rosiaite-type lead metaantimonate | DFT-r2SCAN | unit cell volume 132.5 Å³ | number of atoms in the cell 9
ordered In₀.₅Al₀.₅P₀.₂₅Sb₀.₇₅ in P4mm | PET-OMAD-S (machine-learned potential) | unit cell volume 194.7 Å³ | number of atoms in the cell 8
silver sulfide (Ag₂S) in Fm3̄m | rSCAN | unit cell volume (12 atoms) 236.3 Å³ | volume per atom 19.69 Å³
HfOs₂ in I4₁/amd | r2SCAN+rVV10 | unit cell volume 382.1 Å³ | number of formula units Z 8 | volume per atom 15.92 Å³
Ag₂MgSnS₄ in I4̄2m | PET-OMat-S (machine-learned potential) | unit cell volume 390.6 Å³ | number of atoms in the cell 16
Fe₂Co₃NiGaSi in Pmn2₁ | DFT-r2SCAN | unit cell volume (Z = 2) 181.6 Å³
β-PbO2 in P42/mnm | rVV10 | unit cell volume 90.18 Å³ | number of atoms in the cell 6 | volume per atom 15.03 Å³
perovskite MgGeO3 in Pnma | MACE-MPA-0 (machine-learned potential) | unit cell volume 190.4 Å³ | number of formula units Z 4 | volume per atom 9.522 Å³
beta-strontium imide | DFT-r2SCAN | unit cell volume 166.4 Å³ | number of formula units Z 4
Mg₄Cd₂Pb₃ in Immm | DFT-r2SCAN | unit cell volume 491.0 Å³ | number of formula units Z 2 | volume per atom 27.28 Å³
Cu₃VS₃Se in R3m | PET-OMat-S (machine-learned potential) | unit cell volume (hexagonal axes, Z = 3) 488.8 Å³ | volume per atom 20.37 Å³
Zr₂PdSb₃ in P4̄m2 | MS-B86bl | unit cell volume (6 atoms) 133.2 Å³
α-lanthanum | rev-vdW-DF2 | unit cell volume (4 atoms) 140.6 Å³
ScGa₃P₄ in I4̄2m | r2SCAN+rVV10 | unit cell volume (16 atoms) 345.6 Å³ | volume per atom 21.60 Å³
Rb₂NaIrO₅ in Fmm2 | DFT-r2SCAN | unit cell volume (Z = 4) 636.5 Å³ | volume per atom 17.68 Å³
wurtzite aluminum phosphide in P6₃mc | DFT (LDA) | unit cell volume 80.37 Å³ | number of atoms in the cell 4 | volume per atom 20.09 Å³